When ScTi2Co3 [P4/mmm] is calculated with r²SCAN, the modulus of rigidity is 85.4 GPa, the Young's modulus is 213 GPa, the ν is 0.25, the density is 6.25 g/cc, the bulk modulus B is 141 GPa and the universal anisotropic index is 0.01.
When NiTa$_2$O$_6$ [Pbcn, orthorhombic] is calculated with r2SCAN+U, the modulus of rigidity is 83.7 GPa, the Young's modulus is 216 GPa, the ν is 0.29, the density is 8.50 g/cc, the bulk modulus B is 172 GPa and the universal anisotropic index is 0.19.
We ran r²SCAN on ScCrO$_2$ [P2/c, monoclinic] and found that its modulus of rigidity is 62 GPa and its Young's modulus is 163 GPa.
When Ba3OTe2 [Pnma] is calculated with r2SCAN+rVV10, the modulus of rigidity is 18.0 GPa, the Young's modulus is 45.5 GPa, the ν is 0.26, the density is 5.20 g/cc, the bulk modulus B is 31.5 GPa and the universal anisotropic index is 0.29.
When NbPdAu [Pnma, orthorhombic] is calculated with r²SCAN, the modulus of rigidity is 81.3 GPa, the Young's modulus is 215 GPa, the ν is 0.33, the density is 13.4 g/cc, the bulk modulus B is 205 GPa and the universal anisotropic index is 0.91.
When InN [Pm-3n, cubic] is calculated with r2SCAN+rVV10, the modulus of rigidity is 35 GPa and the Young's modulus is 96 GPa.
When YbCdGe [P-62m, hexagonal] is calculated with r²SCAN, the modulus of rigidity is 40.5 GPa, the Young's modulus is 99.9 GPa, the ν is 0.23, the density is 8.91 g/cc, the bulk modulus B is 62.6 GPa and the universal anisotropic index is 0.06.
When Y3Rh2Ga [P4/mmm] is calculated with r²SCAN, the modulus of rigidity is 33.9 GPa, the Young's modulus is 91.1 GPa, the ν is 0.34, the density is 7.18 g/cc, the bulk modulus B is 95.8 GPa and the universal anisotropic index is 0.24.
We ran r²SCAN on Ca2Au4Ga3Al [P-4m2] and found that its modulus of rigidity is 25.6 GPa, its Young's modulus is 70.0 GPa, its ν is 0.37, its density is 9.08 g/cc, its bulk modulus B is 85.7 GPa and its universal anisotropic index is 0.25.
We ran r²SCAN on Sc4As2O [I4/mmm] and found that its modulus of rigidity is 58 GPa and its Young's modulus is 147 GPa.
We ran r²SCAN on Rb$_4$Ba$_6$Ni$_5$Ir$_5$O$_{30}$ [R-3m, rhombohedral] and found that its modulus of rigidity is 36 GPa and its Young's modulus is 95 GPa.
When BaMgRuGa$_2$ [P4/mmm, tetragonal] is calculated with r²SCAN, the modulus of rigidity is 37.6 GPa, the Young's modulus is 95.3 GPa, the ν is 0.27, the density is 5.61 g/cc, the bulk modulus B is 68.2 GPa and the universal anisotropic index is 3.3.